Calculated properties

Q: What does r²SCAN give for HfSn on 4H-SiC(000-1)?
A: The energy per unit interface area is 1.36 J m⁻².

Task: estimate the r²SCAN result for a NiB contact on GaN(10-10).
Answer: energy per unit interface area 1.11 J m⁻²